First-principles data

With GGA-PBEsol, we obtain for substitutional Ni on the Ti site in B2 TiRu (1 in every 16 substituted) an electronic density of states near the Fermi level (within about 0.4 eV) of 0.442 states/eV per atom, a spin polarization ratio near the Fermi energy of -8.80 %, a total magnetization of the cell of 1.333 Bohr magnetons and a maximum spin magnetic moment on a single atom of 0.604 Bohr magnetons.
Calculations on amorphous Al-Hf-Si-O-N (cation ratio Al:Hf:Si = 76:17:7, N/(N+O) = 0.08) with r2SCAN+rVV10 (remark: a learned potential made the glass) yield a mass density (ρ) of 4.56 g/cc.